| Formula | Symmetry | Method | Result |
|---|---|---|---|
| BaIn2Te4 | Cccm | r2SCAN | volume of the conventional unit cell 1093 Å³; number of formula units Z 4 |
| HfMoSe2Te2 | P3m1 | r²SCAN+rVV10 | unit-cell volume 151.7 Å³; number of formula units Z 1 |